Simulation summary

Crystal	Space group	Theory	Frequency of the highest optical mode at the Γ point (LO–TO splitting included) [cm⁻¹]	Highest principal index of refraction
Fe2TiO5	P-1	r2SCAN+U, with HSE06's ε∞	802	2.47